Simulation summary

Q: What does r2SCAN+rVV10 give for cubic Ti2C(100)/B1 HoAs(100)?
A: The ideal work of separation (W_sep) is 1.81 J/m^2, the shortest nearest-neighbour distance across the interface is 2.51 Å and the Φ(Ti2C) − Φ(HoAs) is -0.21 eV.

Task: estimate the r2SCAN meta-GGA result for C6 Ca1 N6 O6 Ra2 [#148].
Answer: calculated band gap E_g 5.1 eV

Task: estimate the r2SCAN+U result for Gd1 Mn1 O6 Te1 [#15].
Answer: magnetization M 1.2 μB per atom

Task: estimate the r2SCAN with HSE06 band edges result for a Fe-on-Mg substitution (FeMg) in olivine-type Mg2GeS4 (under growth conditions most conducive to the defect, on the 4a site at (0, 0, 0)).
Answer: defect formation energy of the +2 charge state for E_F at the valence band edge -1.00 eV, defect formation energy of the +1 charge state for E_F at the valence band edge -0.97 eV, defect formation energy of the 0 charge state for E_F at the valence band edge 0.22 eV, defect formation energy of the -1 charge state for E_F at the valence band edge 3.28 eV and defect formation energy of the -2 charge state for E_F at the valence band edge 7.10 eV

Task: estimate the HSE06 hybrid DFT result for Pb1 Sn1 Te2 [#160].
Answer: calculated band gap E_g 0.5 eV

Task: estimate the r2SCAN+rVV10 result for As2 P4 Si4 W1 [#187].
Answer: lattice thermal conductivity κ_a at 300 K from r2SCAN BTE calculations 90.80 W/mK, b-axis lattice thermal conductivity at 300 K from the Boltzmann transport equation with r2SCAN 90.80 W/mK, κ_L,c(300 K) from DFT (r2SCAN) + phonon BTE 2.02 W/mK, MFP below which phonons contribute 50% of κ_lat at 300 K (r²SCAN, BTE) 189.0 nm, isotopically pure average lattice thermal conductivity at 300 K (r2SCAN, BTE) 62.75 W/mK and 4ph scattering rate Γ_4ph normalised by the total rate for heat-carrying modes at 300 K (BTE with r2SCAN force constants) 7.4 %

Q: What does r2SCAN meta-GGA give for Dy2 Ge5 Ir3 [#72]?
A: The unscreened free-carrier plasma energy ħω_p is 2.58 eV, the smallest principal Drude plasma energy ħω_p is 2.50 eV, the lowest volume plasmon energy E_p is 18.21 eV, the solar absorptance at zero transmittance is 52 %, the visible light transmittance of a 10 nm film is 32 % and the spectral width of the hyperbolic regime is 0.00 eV.

Q: What does r2SCAN+rVV10 shifted to the HSE06 gap give for C4H14O6P2Sn [#14]?
A: The refractive index extrapolated to infinite wavelength is 1.61, the high-frequency dielectric constant ε_∞ is 2.59, the real refractive index (589 nm) is 1.62, the birefringence in the long-wavelength limit is 0.050, the 589 nm birefringence is 0.053 and the Abbe number is 57.

Task: estimate the r2SCAN meta-GGA result for Hf5 N6 Y1 [#12].
Answer: unscreened free-carrier plasma energy ħω_p 7.39 eV, smallest principal Drude plasma energy ħω_p 7.09 eV, lowest volume plasmon energy E_p 3.17 eV, spectral width of the transmission window above the plasmon 0.13 eV, plasmonic figure of merit −ε′/ε″ at 633 nm 9.3 and solar absorptance at zero transmittance 11 %

Task: estimate the r2SCAN meta-GGA result for La6 Ru1 Zn5 [#71].
Answer: spectral width of the hyperbolic regime 0.00 eV and average interband contribution to Im(ε) in the 800–2500 nm range 39

Q: What does phonons alone in r2SCAN, at 300 K give for Cd2 In5 Mg5 [#12]?
A: The electron MFP at 300 K from r²SCAN is 8.8 nm.

Task: estimate the r2SCAN+U result for Ag1 Co1 F5 [#12].
Answer: electron mass 15° off the a-axis 3.3 mₑ, effective mass of electrons along the crystallographic b axis 3.6 mₑ and electron mass 15° off the ab-plane normal 20 mₑ